Computed values

Formula	Space group	Theory	D(E) averaged from about 0.2 eV below to about 0.2 eV above EF [states/eV per atom]	Spin polarization around the Fermi energy [%]	Maximum local spin moment [μ_B]
NaVCoP2	I-4m2	MS-B86bl	0.500	3.42	0.950